Tersoff (force field) run on Ge5Si3 [R3m] finished: conventional cell volume (hexagonal axes) = 518.4 Å³, number of atoms in the cell = 24
r2SCAN run on Ge3N4 [Cm] finished: conventional cell volume = 172.9 Å³, number of atoms in the cell = 14
r2SCAN+D3(BJ) run on hexagonal GaTe [P6₃/mmc, No. 194] finished: conventional cell volume = 243.3 Å³, number of formula units Z = 4
LDA run on tetragonal PbHf₂ [I4/mcm, No. 140] finished: conventional cell volume (12 atoms) = 263.6 Å³, volume per atom = 21.96 Å³
r2SCAN run on hexagonal AlBiO₂ [P6₃/mmc, No. 194] finished: conventional cell volume = 108.9 Å³, number of atoms in the cell = 8
PBE run on hexagonal Al₃Ir [P6₃/mmc, No. 194] finished: conventional cell volume = 124.3 Å³, number of formula units Z = 2
PET-OMat-S (machine-learned potential) run on tetragonal MgCaK₂As₂ [P4̄m2, No. 115] finished: conventional cell volume (Z = 1) = 183.1 Å³
r2SCAN run on trigonal Cu₂Eu₃Se₄ [P3̄m1, No. 164] finished: conventional cell volume (9 atoms) = 218.6 Å³, volume per atom = 24.29 Å³
r2SCAN run on kravtsovite (Ag₂PdS) finished: conventional cell volume = 278.9 Å³, number of atoms in the cell = 16
optB88-vdW run on wurtzite Si₀.₅Ge₀.₅ [P6₃mc, No. 186] finished: conventional cell volume (4 atoms) = 88.30 Å³
r2SCAN+rVV10 run on tetragonal K₂CsSbS₄ [I4̄2m, No. 121] finished: conventional cell volume = 549.8 Å³, number of atoms in the cell = 16
r2SCAN+U run on orthorhombic AlFeO₃ [Pnma, No. 62] finished: conventional cell volume (Z = 4) = 177.6 Å³